First-principles data

Compound, Symmetry, Functional, Result
Ac5Nb2O12, C2/m, r2SCAN, nearest-neighbour Nb–O distance 1.96 Å; nearest-neighbour Ac–O distance 2.51 Å
ordered CsHg0.5Zn1.5F6, C2/m, r2SCAN, nearest-neighbour Zn–F distance 1.93 Å; nearest-neighbour Hg–F distance 2.09 Å; nearest-neighbour Cs–F distance 3.16 Å
AlBO3, Pnma, r2SCAN, nearest-neighbour B–O distance 1.37 Å; nearest-neighbour Al–O distance 1.89 Å
Ca8InN4, I4/m, r2SCAN, nearest-neighbour Ca–N distance 2.39 Å; nearest-neighbour Ca–In distance 3.57 Å
Rb2Pt(IO3)6, R-3, r2SCAN, nearest-neighbour I–O distance 1.80 Å; nearest-neighbour Pt–O distance 2.00 Å; nearest-neighbour Rb–O distance 2.91 Å
Ni8Rh6Zn, P-1, r2SCAN, nearest-neighbour Ni–Rh distance 2.50 Å; shortest Ni–Ni distance 2.54 Å; nearest-neighbour Rh–Zn distance 2.58 Å
La6Ga2Bi, Immm, r2SCAN, shortest Ga–Ga distance 2.60 Å; nearest-neighbour La–Ga distance 3.12 Å; nearest-neighbour La–Bi distance 3.44 Å
Y8Co5, P21/c, r2SCAN, shortest Co–Co distance 2.25 Å; nearest-neighbour Y–Co distance 2.71 Å
BiMoO4, Cmcm, r²SCAN+U, nearest-neighbour Mo–O distance 1.88 Å; nearest-neighbour Bi–O distance 2.24 Å
CaHgAl2Br8, R-3, r²SCAN+rVV10, nearest-neighbour Al–Br distance 2.24 Å; nearest-neighbour Ca–Br distance 2.90 Å; nearest-neighbour Hg–Br distance 3.83 Å
Cs3KV2Br9, C2/m, r²SCAN+U+rVV10, nearest-neighbour V–Br distance 2.52 Å; nearest-neighbour K–Br distance 3.02 Å; nearest-neighbour Cs–Br distance 3.79 Å
CaCu4Si2, I4/mcm, r2SCAN, shortest Cu–Cu distance 2.36 Å; nearest-neighbour Cu–Si distance 2.41 Å; nearest-neighbour Ca–Cu distance 2.96 Å
IrIn2Ga, I41/amd, r2SCAN, nearest-neighbour Ir–Ga distance 2.39 Å; nearest-neighbour Ir–In distance 2.58 Å
VO2, Pbca, r2SCAN, nearest-neighbour V–O distance 1.75 Å
MnIn2F6, P-1, r²SCAN+U, nearest-neighbour Mn–F distance 2.02 Å; nearest-neighbour In–F distance 2.11 Å
TaV2P, Cmcm, r2SCAN, nearest-neighbour V–P distance 2.35 Å; nearest-neighbour Ta–P distance 2.57 Å
C12H8Cl3NO2S, P-1, r²SCAN+rVV10, nearest-neighbour H–N distance 1.02 Å; nearest-neighbour C–H distance 1.08 Å; shortest C–C distance 1.38 Å; nearest-neighbour O–S distance 1.43 Å; nearest-neighbour C–Cl distance 1.73 Å
Ca3UTi4O12, Pm, r²SCAN+U, nearest-neighbour Ti–O distance 1.94 Å; nearest-neighbour Ca–O distance 2.34 Å; nearest-neighbour U–O distance 2.36 Å
Ba2Lu2O5, Ima2, r2SCAN, nearest-neighbour Lu–O distance 2.08 Å; nearest-neighbour Ba–O distance 2.66 Å
CsMgZn3P3, Pmm2, r2SCAN, nearest-neighbour Zn–P distance 2.39 Å; nearest-neighbour Mg–P distance 2.48 Å; nearest-neighbour Cs–P distance 3.75 Å
NaLi2MnO4, Pmn21, r²SCAN+U, nearest-neighbour Mn–O distance 1.69 Å; nearest-neighbour Li–O distance 1.95 Å; nearest-neighbour Na–O distance 2.26 Å
Y2Rh2Al3, C2/m, r2SCAN, nearest-neighbour Rh–Al distance 2.55 Å; nearest-neighbour Y–Rh distance 2.86 Å
V6O7F5, Pm, r²SCAN+U, nearest-neighbour V–O distance 1.84 Å; nearest-neighbour V–F distance 2.01 Å
Zr3Nb2Ir3, P63/mcm, r2SCAN, shortest Nb–Nb distance 2.64 Å; nearest-neighbour Nb–Ir distance 2.78 Å; nearest-neighbour Zr–Ir distance 2.80 Å